Calculations on Pt2NiCo3 (space group C2/m) with EAM (force field) yield a modulus of rigidity (Hill average) of 57.10 GPa, a modulus of elasticity (Hill average) of 156.4 GPa, a Poisson's ratio (Voigt–Reuss–Hill average) of 0.370, a polycrystalline longitudinal sound velocity of 4.397 km/s, a transverse elastic wave velocity in the polycrystal of 2.000 km/s and an elastic-constant Debye temperature TD of 292.1 K.

Calculations on trigonal W3Te4Se2 (space group P3m1) with r²SCAN+rVV10 and r²SCAN yield a mean ε∞ of 13.09.

Calculations on conduction electrons in tetragonal ordered Mg0.2Cd0.8O (space group I4/m) with HSE06 with spin–orbit coupling yield a thermoelectric power at 600 K and a carrier density of 1e+18 cm⁻³ of -378 μV K⁻¹, a thermoelectric power at 600 K and a carrier density of 1e+19 cm⁻³ of -190 μV K⁻¹ and a thermoelectric power at 600 K and a carrier density of 1e+20 cm⁻³ of -60 μV K⁻¹.

Calculations on Ti2Sn (space group P63/mmc) (-3% biaxial strain in the (0001) plane) with DFT-r2SCAN (remark: without LO-TO splitting) yield a top zone-centre optical mode of 303 cm^-1.

With DFT-r2SCAN, we obtain for Bi6NbO12 (space group R-3) a B0 of 76 GPa.

Calculations on triclinic barium tetrapolyphosphate (Ba3P4O13) (space group P1) with DFT-r2SCAN yield an elastic constant C45 of -4.6 GPa, an elastic constant C46 of 2.3 GPa and an elastic constant C56 of 5.7 GPa.

Calculations on monoclinic Sc2Te (space group C2/m) with r²SCAN+rVV10 yield a calculated band gap of 0.0 eV.

Calculations on orthorhombic TmRuSi (space group Pnma) with DFT-r2SCAN yield a Vzz(Ru) of 5.90 ×10²¹ V/m², an electric field gradient asymmetry η at the ruthenium nucleus of 0.28, a modulus of the ruthenium nuclear quadrupole coupling e²Qq/h of 65.6 MHz, a max. NQR freq. (Ru) of 19.4 MHz, a Vzz(Si) of 2.25 ×10²¹ V/m² and an electric field gradient asymmetry η at the silicon nucleus of 0.26.

Calculations on hexagonal LaIr3B2 (space group P6/mmm) with DFT-r2SCAN yield a resistivity ρa at room temperature of 63 μΩ cm and a ρc(300 K) of 37 μΩ cm.

With r²SCAN+rVV10, we obtain for monolayer GaS on VSe2 an unrelaxed interfacial cleavage energy of 0.241 J m⁻², a height of the monolayer above the substrate surface of 3.496 Å, a contact work function of 5.230 eV and a vacuum level shift on adding the 2D layer of -0.109 eV.

Calculations on Dy2H4S (space group R-3m) with r²SCAN+rVV10 yield a volume per atom of 12 Å^3/atom.

With DFT-HSE06, we obtain for neutral Va_Au in monoclinic AuCu4 (space group C2/m) (Au-rich case, periodic cell with 30 atoms) (remark: doubtful: it includes the strain energy of another functional's geometry) a defect formation enthalpy ΔHf of 1.3 eV.

With r²SCAN+U, we obtain for triclinic VWO4 (space group P-1) (remark: without LO-TO splitting) a top zone-centre optical mode of 808 cm^-1.

With DFT-HSE06, we obtain for a random alloy of ScNb0.25Ta0.75O4 (space group P2/c) a conduction band edge near k = (0.44, 0, 0.47) relative to the VBM of 5.51 eV, a conduction band edge near k = (0.33, 0, 0.37) relative to the VBM of 5.57 eV, a conduction band edge near k = (0.49, 0.5, 0.25) relative to the VBM of 5.62 eV, a conduction band edge near k = (0, 0.5, 0.33) relative to the VBM of 5.63 eV, a conduction band edge near k = (0.07, 0, −0.35) relative to the VBM of 5.67 eV and a conduction band edge near k = (0.37, 0, 0.05) relative to the VBM of 5.70 eV.

With r²SCAN+rVV10, we obtain for C10H16N8O3 (space group I41) an E_form of -0.2 eV per atom.

Calculations on Zn substituting for Ga in Cu2Ga2S3Te (space group C2) (1 in 8) with r²SCAN+rVV10 (remark: doubtful: it includes the strain energy of another functional's geometry) yield a substitution energy of 0.2 eV.

Calculations on tetragonal TiNiCu (space group I4mm) with DFT-r2SCAN yield a small-sphere absorption in water over the 400–700 nm range of 7.6 μm²/μm³ and a small-sphere absorption in water over the 700–1350 nm range of 4.2 μm²/μm³.

With DFT-r2SCAN, we obtain for cubic VWMoRu (space group F-43m) a net magnetic moment μ of 0.1 μB per atom.

With r²SCAN+U, we obtain for monoclinic Ga2TiF8 (space group C2/m) (remark: elastically unstable) an elastic constant C11 of 143 GPa, an elastic constant C12 of 11.0 GPa, an elastic constant C13 of 43.2 GPa, an elastic constant C22 of 172 GPa, an elastic constant C23 of 20.4 GPa and an elastic constant C33 of 109 GPa.

With DFT-r2SCAN, we obtain for monoclinic YAsP4 (space group P21/m) an energy above the hull (EAH) of 15 meV/atom, a cohesive energy per atom of 4.05 eV per atom and a ρ of 3.77 g/cc.

Calculations on amorphous Sn53Ga38Zn9 oxide with r²SCAN+rVV10 (remark: a learned potential made the glass) yield an average BEC of Ga of 3.10 e, an average BEC of O of -2.05 e, an average BEC of Sn of 4.05 e and an average BEC of Zn of 2.25 e.

With r²SCAN with HSE06 band edges, we obtain for Va_Zn in tetragonal zinc antimonate (ZnSb2O6) (space group P42/mnm) (remark: further charges may be stable) a number of unpaired electrons (q = +2) of 0.00, a number of unpaired electrons (q = -1) of 1 and a number of unpaired electrons (q = -2) of 0.00.

Calculations on tetragonal BaRhPtIn2 (space group P4/nmm) with DFT-r2SCAN yield a D(EF) of 0.45 per eV per atom.

Calculations on orthorhombic CuPO4 (space group Pnma) with DFT-r2SCAN yield a Vzz(Cu) of -17.6 ×10²¹ V/m², an electric field gradient asymmetry η at the copper nucleus of 0.11, a modulus of the copper nuclear quadrupole coupling e²Qq/h of 93.9 MHz, a max. NQR freq. (Cu) of 47.0 MHz, a Vzz(P) of -0.23 ×10²¹ V/m² and an electric field gradient asymmetry η at the phosphorus nucleus of 0.65.

With DFT-r2SCAN, we obtain for tetragonal ScRhCuZn (space group I-4m2) a Vzz(Cu) of 2.19 ×10²¹ V/m², an electric field gradient asymmetry η at the copper nucleus of 0.00, a modulus of the copper nuclear quadrupole coupling e²Qq/h of 11.6 MHz, a max. NQR freq. (Cu) of 5.82 MHz, a Vzz(Zn) of -2.13 ×10²¹ V/m² and an electric field gradient asymmetry η at the zinc nucleus of 0.00.

Calculations on tetragonal VCrIr2 (space group P4/mmm) with r²SCAN with spin–orbit coupling yield a magneto-crystalline anisotropy energy density K_MCA of 2.38 MJ/m³ and an anisotropy energy E_ani of 0.81 meV per magnetic atom.

Calculations on tetragonal Ge2VO6 (space group P42/mnm) (temperature: 300) with Boltzmann equation in PET-OMat, on a structure that the potential relaxed and DFT didn't yield a mean lattice thermal conductivity κL at room temperature (BTE, machine learning potential) of 21.35 W m⁻¹ K⁻¹, a κph at room temperature along the most thermally conductive direction, from the BTE using a machine learning potential (MLP) of 24.27 W m⁻¹ K⁻¹, a LTC in the most thermally resistive direction at room temperature from the phonon Boltzmann equation with MLIP force constants of 19.89 W m⁻¹ K⁻¹, a max-to-min anisotropy ratio of the phonon thermal conductivity at room temperature from BTE calculations with a machine-learned force field of 1.22, an average isotopically pure lattice thermal conductivity at room temperature (BTE, machine-learning potential) of 21.99 W m⁻¹ K⁻¹ and a mode-averaged relative phonon linewidth ⟨Γ/ω⟩ (MLFF + BTE, 300 K) of 1.27 %.

Calculations on trigonal Bi2ZnO6 (space group P-31m) with DFT-r2SCAN yield a √⟨u²⟩ per Cartesian component for Bi at 0 K of 0.029 Å, a √⟨u²⟩ per Cartesian component for Zn at 0 K of 0.048 Å and a √⟨u²⟩ per Cartesian component for O at 0 K of 0.056 Å.

Calculations on Sb2Se3(100) grown on CaZn2P2(10-11) with r²SCAN+rVV10 yield an interfacial work of separation of 0.37 J m⁻², a closest atomic contact across the interface of 2.52 Å and an interfacial dipole energy of 0.04 eV.

With r²SCAN with spin–orbit coupling, we obtain for tetragonal bismuth oxytelluride (Bi2O2Te) (space group I4/mmm) (remark: The undoped crystal's own electrons and holes change the coefficient by 10 μV/K or more up to 10²⁰ per cm³ at 300 K, up to 10²⁰ at 600 K and up to 10²⁰ at 900 K, and the second set's often at heavier doping and lower temperature too. Those values, of which some even have their sign reversed, hang on the overlap, and on giving electrons and holes the same relaxation time. r2SCAN can close a real gap. HSE06 gives these bands a gap of 0.05 eV) an intrinsic a-axis conductivity per unit relaxation time (σa/τ) at room temperature of 11 ×10¹⁸ per Ω m s, an intrinsic a-axis conductivity per unit relaxation time (σa/τ) at T = 600 K of 19 ×10¹⁸ per Ω m s, an intrinsic a-axis conductivity per unit relaxation time (σa/τ) at T = 900 K of 29 ×10¹⁸ per Ω m s, a ratio of c-axis electrical conductivity to relaxation time at room temperature without doping of 4.1 ×10¹⁸ per Ω m s, a ratio of c-axis electrical conductivity to relaxation time at 600 K without doping of 6.6 ×10¹⁸ per Ω m s and a ratio of c-axis electrical conductivity to relaxation time at 900 K without doping of 9.0 ×10¹⁸ per Ω m s.

With DFT-r2SCAN, we obtain for hexagonal Ta3Se4 (space group P63/m) a modulus of rigidity (G) of 50.4 GPa, a Young's modulus E of 126 GPa, a Poisson ratio (ν) of 0.25, a ρ of 9.38 g/cc, an inverse volume compressibility of 79.7 GPa and an elastic anisotropy (universal index) of 0.53.

Calculations on rhombohedral Ta2Cr3Mn (space group R-3m) with DFT-r2SCAN yield a relative change in magnetic moment per unit volumetric strain, (dM/M)/(dV/V) of 3.16 and an inverse volume compressibility of 224 GPa.